Nd4Bi3Te [I4/mmm]; r2SCAN+rVV10; cell volume V 533.3 Å³; number of formula units Z 2; volume per atom 33.33 Å³
CuAl2-type Ta2Ni; rVV10; unit-cell volume (12 atoms) 192.6 Å³
C2 N1 V6 [No. 162]; r2SCAN; unit cell volume (Z = 1) 95.49 Å³
Cs2NaYH6 (cesium sodium yttrium hydride) [No. 225]; HSE06; unit cell volume 799.6 Å³; number of formula units Z 4
Ge2Ga2S5 [P-3m1]; LDA; conventional cell volume (9 atoms) 163.5 Å³
ScAlN2 (scandium aluminum nitride) [No. 123]; r2SCAN; cell volume V 40.14 Å³; number of formula units Z 1
HfZrS4 (hafnium zirconium sulfide) [No. 115]; PBEsol; unit cell volume 119.3 Å³; number of formula units Z 1
Rb2LiIrBr6 (rubidium lithium iridium bromide) [No. 164]; PBEsol; conventional cell volume (Z = 1) 295.7 Å³
HfV2WO10 [P4]; HSE06; volume of the unit cell 188.2 Å³; number of atoms in the cell 14
Y-Zr-Sn compound YZrSn4 [No. 216]; HSE06; cell volume V 619.2 Å³; number of formula units Z 4
RbSnAs [R3m]; MS2; conventional cell volume (hexagonal axes, 9 atoms) 302.1 Å³; volume per atom 33.56 Å³
Sn2FeNbO6 (tin iron niobium oxide) [No. 123]; PBEsol; volume of the unit cell 121.2 Å³; number of formula units Z 1
TiHfB2 [Amm2]; OFR2; unit cell volume 93.55 Å³; number of atoms in the cell 8
PuPt2 [Fd-3m]; r2SCAN; conventional cell volume (24 atoms) 456.9 Å³
Sc2NbC2 (scandium niobium carbide) [No. 164]; r2SCAN; unit cell volume 72.85 Å³; number of atoms in the cell 5
HoCo2Ge2 (holmium cobalt germanide) [No. 139]; r2SCAN; cell volume (Z = 2) 155.8 Å³; volume per atom 15.58 Å³
TiRuO4 [C2/m]; r2SCAN; unit cell volume 296.7 Å³; number of atoms in the cell 24; volume per atom 12.36 Å³
Ba1 Ca1 Hf1 O6 Zr1 [No. 82]; MACE-MPA-0 (machine-learned potential); unit-cell volume 284.6 Å³; number of formula units Z 2
AuHfTiO5 (gold hafnium titanium oxide) [No. 65]; r2SCAN+U; unit cell volume (Z = 4) 411.5 Å³
InGa3S4 [P3m1]; LDA; unit cell volume 172.0 Å³; number of formula units Z 1
BiRhBr6 [C2]; PET-MAD-S 1.6+D3(BJ) (machine-learned potential); unit cell volume (Z = 2) 489.8 Å³
hexagonal VB2; r2SCAN; conventional cell volume 23.35 Å³; number of atoms in the cell 3; volume per atom 7.782 Å³
Ge2 S1 Sn2 Te3 [No. 123]; WC; volume of the unit cell (8 atoms) 220.1 Å³
YSc2InN (yttrium scandium indium nitride) [No. 123]; MS-B86bl; unit cell volume 97.91 Å³; number of atoms in the cell 5; volume per atom 19.58 Å³